DFT results

* Ca₂Sb₂Zn [Cmc2₁]: r2SCAN+rVV10 (remark: without LO-TO splitting) highest zone-center phonon 245 cm⁻¹
* AlAu₄In₃Sr₂ [P-4m2]: r²SCAN unscreened plasma energy of free electrons 4.99 eV, least unscreened plasma energy over polarisations 3.51 eV, lowest plasmon 8.76 eV, plasmonic quality −ε1/ε2 at 633 nm 0.67, sunlight absorbed by an opaque piece 30 %, daylight through a 10 nm film 28 %